DFT results

We ran TM on the (11-20) In<sub>5</sub>NP<sub>3</sub>As surface in No. 160 (slab thickness = 4.1 Å) (remark: doubtful: it includes the strain energy of another functional's geometry) and found that its surface energy is 0.49 J/m².
We ran rev-vdW-DF2 on Mo2O2ICl7 in P1 (at 0.5 GPa) and found that its mean electron effective mass is 1.23 electron masses.